Simulation summary

Q: What does r²SCAN give for Y6Fe2In [Immm]?
A: The electronic density of states at the Fermi level N(E$_{F}$) is 0.75 per eV per atom.

Task: estimate the r²SCAN+U+rVV10 result for KNaFeCl4 [P21].
Answer: electron DOS mass m$_{de}$ 12 m_e, effective conduction band density of states (300 K) 1.1e+21 cm⁻³, E(next same-spin CB) − E(lowest CB) 0.23 eV, hole density-of-states effective mass 26 m_e, N$_{v}$ at 300 K 3.3e+21 cm⁻³ and ΔE to next VB (same spin) 0.83 eV

Task: estimate the r²SCAN result for YCu2Al5 [Immm] (remark: metallic, and in good metals electrons carry most of the heat).
Answer: bulk-to-shear modulus ratio 1.52, longitudinal acoustic velocity 6.61 km s⁻¹, transverse sound velocity 3.91 km s⁻¹, Debye velocity 4.33 km s⁻¹, T$_{D}$ 505 K and minimum lattice thermal conductivity κ$_{min}$ 1.2 W m-1 K-1

Q: What does r²SCAN give for CaCuIn4 [Cmcm]?
A: The unscreened intraband plasma energy is 5.09 eV, the minimum Drude plasma frequency over polarization directions is 4.72 eV, the energy of the lowest plasmon mode is 11.50 eV, the −ε$_{1}$/ε$_{2}$ at 633 nm is 0.77, the opaque-surface solar absorptance α$_{sol}$ is 26 % and the visible light transmittance of a 10 nm film is 17 %.

Task: estimate the HSE result for W on In's site next to a vacancy of Ga in InGaZnO4 [P2/m] (an ordered alloy) (remark: W_In–v_Ga can rearrange into a lower defect; v_Ga can rearrange into a lower defect).
Answer: binding energy E$_{b}$ (energy cost of separating the pair) for Fermi level at the conduction band minimum 1.85 eV

Q: What does r²SCAN give for Sn2Hg2S3Te [R3m]?
A: The mass density is 5.505 g cm⁻³, the ⟨d$_{NN}$⟩ is 2.662 Å, the lattice parameter along the a axis is 4.191 Å, the lattice parameter c is 51.30 Å and the average distance from the Sn site to its first coordination shell is 2.931 Å.

Task: estimate the r²SCAN result for Sc$_{5}$NbRu$_{6}$ [No. 71].
Answer: electronic density of states at the Fermi level N(E$_{F}$) 0.56 per eV per atom

Task: estimate the r²SCAN+rVV10 result for CH$_{3}$N$_{5}$OZn [No. 57].
Answer: O–H nearest-neighbor distance 0.96 Å, N–H nearest-neighbor distance 1.01 Å, N–N nearest-neighbor distance 1.28 Å, C–N nearest-neighbor distance 1.33 Å and Zn–O nearest-neighbor distance 1.92 Å

Q: What does r²SCAN give for La$_{8}$RuRhPt$_{2}$ [No. 10]?
A: The formation energy per atom is -0.64 eV/atom.

Task: estimate the r²SCAN result for HfW$_{2}$VO$_{8}$ [No. 21] (remark: doubtful: a missing or small moment may come from starting with too little spin, or none).
Answer: mass density 8.838 g cm⁻³, ⟨d$_{NN}$⟩ 1.961 Å, lattice parameter along the a axis 5.604 Å, b lattice parameter 8.652 Å, lattice parameter c 5.619 Å and average distance from the W site to its 6 nearest neighbors 2.006 Å

Q: What does r²SCAN give for perovskite SrHfS$_{3}$ (T/K = 300)?
A: The frequency at 50% cumulative lattice thermal conductivity is 45 1/cm and the frequency at 90% cumulative lattice thermal conductivity is 119 1/cm.

Task: estimate the r²SCAN result for BaCaZr$_{8}$(PO$_{4}$)$_{12}$ [No. 2].
Answer: electron occupation of the 2p subshell per oxygen atom 5.0 and VBM-referenced center of mass of the occupied O 2p partial DOS -2.56 eV